First-principles data

HfMoCo4 (space group F-43m) was studied in DFT-r2SCAN, where its mean atomic spin moment of cobalt including its induced spin density equals 1.86 μ_B.
AuCu3-type ThSn3 (space group Pm-3m) was studied in DFT-r2SCAN, where its Sn 5p PDOS per atom integrated over occupied states equals 2.4 and its centroid of the occupied Sn 5p PDOS (E_F = 0) equals -3.01 eV.
Y4CdAuZn2 (space group P2/m) (superlattice, 2/2 stacking) was studied in DFT-r2SCAN, where its density equals 7.010 g/cm3, its average nearest-neighbor distance ⟨d_NN⟩ equals 3.068 angstrom, its a-axis length equals 10.20 angstrom, its cell parameter along the b axis equals 3.621 angstrom, its unit-cell parameter c equals 10.21 angstrom and its conventional unit-cell parameter β equals 90.36 deg.
Within DFT-r2SCAN, L10 TiGa (space group P4/mmm) is found to have a resistivity at 300 K with current parallel to a of 12 μΩ·cm and a c-axis resistivity at 300 K of 27 μΩ·cm.
aubertite (CuAl(SO4)2Cl·14H2O) was studied in r2SCAN+rVV10, where its energy above hull (E_hull) equals 1 meV atom⁻¹, its cohesive energy equals 3.85 eV/atom and its density equals 1.90 g/cm3. When it is measured, the density is 1.815 g/cm³ (aubertite, measured specific gravity).
The N–Be complex (N_{O}–Be_{Ga}) in beta-Ga2O3 was studied in DFT-HSE06 (remark: Be_Ga–N_O(+2) has rearranged away from the named sites; the host may rearrange around Be_Ga–N_O(+2)), where its binding energy (> 0 is attractive) for (Be_{Ga}–N_{O})^{2+} from Be_{Ga}^{0} + N_{O}^{2+} equals 1.66 eV.
TmAu3 (space group Pmmn) was studied in rVV10, where its E_form equals -0.74 eV/atom.
LaCrMnC2 (space group I-4m2) was studied in DFT-r2SCAN, where its Im ε_inter at ħω = 3 eV equals 10 and its Im ε_inter at ħω = 5 eV equals 9.9.